monoclinic Na2LiBi3ZrS8 (space group C2/m, #12) | PET-OMat-S (machine-learned potential) | lowest optical phonon frequency at Γ (imaginary shown as negative): -62.05 cm⁻¹
orthorhombic Ti6Rh5Au (space group Immm, #71) | r2SCAN | mass density: 9.20 g/cm^3
hexagonal Kr (space group P6_3/mmc, #194), at a pressure of 1 GPa | PET-OMat-S+D3(BJ) (machine-learned potential) | lowest optical phonon frequency at Γ (imaginary shown as negative): 31.22 cm⁻¹
ζ-Fe2N-type W2C (010) on trigonal CaSb2O6 (11-20), coincidence cell 2 | r²SCAN+rVV10 with HSE06 band edges (remark: this method failed a lab check: a barrier's change between two metals on one substrate) | barrier height ΦBn: 0.389 eV | barrier height ΦBp: 4.42 eV
orthorhombic Y2Ir3Ge5 (space group Ibam, #72), gap: HSE06, wavelength: 193, period: 100, width: 30, height: 150 | r²SCAN, with independent particles | optical constant n of the film at a wavelength of 193 nm: 2.23 | thin-film extinction coefficient (k) at λ = 193 nm: 2.28
orthorhombic ordered In0.25Al0.75As0.25Sb0.75 (space group Amm2, #38), Al-site Ga (Ga_Al) (next to 1 As and 3 Sb), 1/12 substitution | rev-vdW-DF2 (remark: doubtful: it includes the strain energy of another functional's geometry) | ΔE_sub: 0.27 eV
amorphous Hf0.7Al0.3O1.85 on GaN | dielectric-dependent PBE0 (remark: a learned potential made the glass) | calculated dielectric film band gap (Eg): 6.378 eV
hexagonal ZrRuGa (space group P-62m, #189) | r2SCAN | interband ε2 averaged over 800–2500 nm: 33
orthorhombic Sr2Pd3 (space group Immm, #71) | r2SCAN | interband ε2 averaged over 800–2500 nm: 21
orthorhombic BaTiOF4 (space group Pbcm, #57), O 1s core electrons, reference: IrO2, in space group 136 | r2SCAN | BE relative to the VBM: 527.55 eV | core-level shift: -2.45 eV | core-level binding energy shift due to initial-state effects: -4.07 eV | core-level shift due to final-state effects: 1.63 eV
MgZnF4 (space group Pnc2) | r2SCAN | stiffness matrix element C44: 60.3 GPa | stiffness matrix element C55: 40.9 GPa | stiffness matrix element C66: 51.7 GPa
YHOSe (space group P21/m), -1.5% biaxial strain in the (001) plane | HSE06 | calculated smallest direct gap: 3.669 eV | strain-induced change in total energy: 3.254 meV/atom | mean in-plane stress (negative in compression): -2.091 GPa